Calculated properties

Cd2Ba (Fd-3m) by PBEsol+D3(BJ) → ΔEf -0.31 eV atom⁻¹
C4H14O8P2Zn (C2/c) by r2SCAN+rVV10 → ΔEf -1.00 eV atom⁻¹